Simulation summary

Formula & Space group & Theory & Result \\
\hline
orthorhombic Hf$_{2}$ZrNiCu$_{2}$Ga$_{3}$ & Amm2 & r2SCAN meta-GGA & convex hull distance ΔE$_{hull}$ 11 meV/atom; cohesive energy per atom 4.92 eV atom⁻¹; total DOS at the Fermi energy 0.34 per eV per atom; bare Sommerfeld coefficient 7.20 mJ/(mol K²); density 9.92 g/cm³; formation energy with SOC -0.541 eV atom⁻¹ \\
cubic ScPd$_{2}$Ga & Fm$\bar{3}$m & r2SCAN meta-GGA & convex hull distance ΔE$_{hull}$ 0.0 meV/atom; cohesive energy per atom 4.65 eV atom⁻¹; total DOS at the Fermi energy 0.47 per eV per atom; bare Sommerfeld coefficient 4.40 mJ/(mol K²); density 8.55 g/cm³ \\
Fe4 Mn8 Y1 & Cm & r2SCAN meta-GGA & convex hull distance ΔE$_{hull}$ 66 meV/atom; cohesive energy per atom 3.71 eV atom⁻¹; total DOS at the Fermi energy 0.72 per eV per atom; bare Sommerfeld coefficient 22.1 mJ/(mol K²); density 6.72 g/cm³ \\
tetragonal VZnAl$_{2}$ & I$\bar{4}$m2 & r2SCAN meta-GGA & convex hull distance ΔE$_{hull}$ 51 meV/atom; cohesive energy per atom 3.55 eV atom⁻¹; total DOS at the Fermi energy 0.33 per eV per atom; bare Sommerfeld coefficient 3.12 mJ/(mol K²); density 4.94 g/cm³ \\
trigonal Ta$_{3}$Mn$_{8}$In & P3m1 & r2SCAN meta-GGA & convex hull distance ΔE$_{hull}$ 37 meV/atom; cohesive energy per atom 4.38 eV atom⁻¹; total DOS at the Fermi energy 0.67 per eV per atom; bare Sommerfeld coefficient 18.8 mJ/(mol K²); density 10.59 g/cm³; formation energy with SOC -0.043 eV atom⁻¹ \\
trigonal Ti$_{4}$Ga$_{2}$CO & P$\bar{3}$m1 & r2SCAN meta-GGA & convex hull distance ΔE$_{hull}$ 62 meV/atom; cohesive energy per atom 5.57 eV atom⁻¹; total DOS at the Fermi energy 0.39 per eV per atom; bare Sommerfeld coefficient 7.28 mJ/(mol K²); density 5.64 g/cm³ \\
cubic Ti$_{6}$Pd$_{7}$Al$_{16}$ & Fm$\bar{3}$m & r2SCAN meta-GGA & convex hull distance ΔE$_{hull}$ 16 meV/atom; cohesive energy per atom 4.62 eV atom⁻¹; total DOS at the Fermi energy 0.27 per eV per atom; bare Sommerfeld coefficient 18.9 mJ/(mol K²); density 5.42 g/cm³ \\
hexagonal YMgAl & P6$_{3}$/mmc & r2SCAN meta-GGA & convex hull distance ΔE$_{hull}$ 45 meV/atom; cohesive energy per atom 3.46 eV atom⁻¹; total DOS at the Fermi energy 0.26 per eV per atom; bare Sommerfeld coefficient 1.80 mJ/(mol K²); density 3.38 g/cm³ \\